crystal  symmetry  theory  ΔE_ads of undissociated H2 at the r²SCAN level [eV]
AgPrSb2 (102)  P4/nmm, no. 129  r²SCAN  -0.15